When the calcium neodymium boride CaNdB12 (space group Fm-3m) is calculated with DFT-r2SCAN, the volume of the conventional unit cell is 562.8 Å³ and the number of atoms in the cell is 56.
When YAgMo2O8 (space group P-1) is calculated with DFT-r2SCAN, the volume of the unit cell is 157.3 Å³, the number of atoms in the cell is 12 and the volume per atom is 13.11 Å³.
We ran DFT (LDA) on the lithium aluminum oxide LiAlO2 (space group P63/mmc) and found that its unit cell volume (8 atoms) is 76.15 Å³ and its volume per atom is 9.519 Å³.
When Cs2TiCl2F4 (space group C2/m) is calculated with r2SCAN+rVV10, the conventional cell volume is 409.0 Å³ and the number of formula units Z is 2.
When Ta4Al2CN (space group P-3m1) is calculated with PET-OMat-S (machine-learned potential), the unit cell volume is 114.5 Å³, the number of atoms in the cell is 8 and the volume per atom is 14.32 Å³.
When TeAt3 (space group C2/m) is calculated with r2SCAN+rVV10, the unit cell volume (16 atoms) is 742.6 Å³.
When intermetallic CdZrBi2 (space group R-3m) is calculated with DFT-PBEsol, the unit-cell volume (hexagonal axes) is 326.7 Å³ and the number of atoms in the cell is 12.
We ran rVV10 on HfTaS3Se (space group P3m1) and found that its volume of the conventional unit cell is 132.1 Å³ and its number of atoms in the cell is 6.
We ran r2SCAN+rVV10 on AuTa2S6 (space group C2/m) and found that its unit cell volume (18 atoms) is 357.8 Å³.
We ran DFT-PBE on BaSnHf2O6 (space group Amm2) and found that its unit-cell volume (Z = 2) is 296.9 Å³.
When MgCd4Se2Te3 (space group I-4m2) is calculated with DFT-PBEsol, the cell volume (20 atoms) is 626.1 Å³.
We ran OFR2 on intermetallic V2MoFe (space group Fm-3m) and found that its unit cell volume (Z = 4) is 203.6 Å³.
We ran DFT-r2SCAN on the titanium germanide TiGe3 (space group I4/mmm) and found that its cell volume V is 135.3 Å³, its number of formula units Z is 2 and its volume per atom is 16.91 Å³.
We ran r2SCAN+U on the samarium copper iron oxide SmCu3Fe4O12 (space group Im-3) and found that its unit cell volume (Z = 2) is 403.2 Å³.
When SiO2 (space group C2) is calculated with DFT-PBE, the unit cell volume is 419.5 Å³ and the number of atoms in the cell is 24.
When rhombohedral LaAlO3 (space group R-3c) is calculated with DFT-PBEsol, the unit cell volume (hexagonal axes) is 323.7 Å³ and the number of atoms in the cell is 30.
When the lead zirconium tin oxide Pb2ZrSnO6 (space group Fm-3m) is calculated with PET-MAD-S 1.6 (machine-learned potential), the unit cell volume (Z = 4) is 557.5 Å³ and the volume per atom is 13.94 Å³.
We ran DFT-r2SCAN on monoclinic Cu2SiS3 (space group Cc) and found that its unit cell volume (Z = 4) is 418.1 Å³.
We ran DFT-r2SCAN on the hafnium zirconium nitride HfZrN2 (space group P-3m1) and found that its unit-cell volume is 94.29 Å³, its number of formula units Z is 2 and its volume per atom is 11.79 Å³.
We ran MACE-MPA-0+D3(BJ) (machine-learned potential) on LaYAl2O6 (space group Imm2) and found that its volume of the unit cell is 212.4 Å³ and its number of formula units Z is 2.
When NiTa2O6 (space group P42/mnm) is calculated with DFT-PBEsol, the conventional cell volume is 201.5 Å³, the number of atoms in the cell is 18 and the volume per atom is 11.19 Å³.
When Na3InCl6 (space group P-31c) is calculated with r2SCAN+rVV10, the cell volume is 497.2 Å³, the number of formula units Z is 2 and the volume per atom is 24.86 Å³.
When In2PSb (space group R3m) is calculated with DFT-PBE, the volume of the unit cell (hexagonal axes) is 374.6 Å³, the number of atoms in the cell is 12 and the volume per atom is 31.21 Å³.
We ran r2SCAN+rVV10 on KLaSiSe4 (space group P21) and found that its cell volume V (14 atoms) is 402.5 Å³.